According to DFT-r2SCAN, GeSi3C4 [Pmn21, No. 31] has a net magnetic moment of 0.00 μB/formula unit.
At the r2SCAN+rVV10 level, YCuS2 [R-3m, No. 166] shows a net magnetic moment of 0.00 μB/formula unit.
At the r2SCAN+rVV10 level, Hg4InAsSe4 [R3m, No. 160] shows a net magnetic moment of 0.00 μB/formula unit.
According to DFT-r2SCAN, Mg2PtO4 [P4122, No. 91] has a net magnetic moment of 0.00 μB/formula unit.
According to DFT-r2SCAN, Ba2CuCoN2 [P2/c] has a net magnetic moment of 0.00 μB/formula unit.
According to DFT (LDA), Sn2VSSe5 [P3m1, No. 156] (remark: another spin order may be lower) has a net magnetic moment of 1.08 μB/formula unit.
At the DFT-r2SCAN level, CoIr3 [Pmm2] shows a net magnetic moment of 3.01 μB/formula unit.
At the r2SCAN+rVV10 level, MgGeTe2 [P-3m1, No. 164] shows a net magnetic moment of 0.00 μB/formula unit.
At the DFT-r2SCAN level, TaW2Al [P4/nmm] shows a net magnetic moment of 0.00 μB/formula unit.
At the DFT-r2SCAN level, Zr2TiCo3 [Imma, No. 74] shows a net magnetic moment of 2.90 μB/formula unit.
At the DFT-r2SCAN level, Rb2MoO3F2 [Pm, No. 6] shows a net magnetic moment of 0.00 μB/formula unit.
According to r2SCAN+U, Mg2FeReO6 [R3, No. 146] has a net magnetic moment of 3.0 μB/formula unit.